Au₂Sc₅Si₂ (Cmce) by r2SCAN => total DOS at the Fermi energy calculated with SOC 0.69 per eV per atom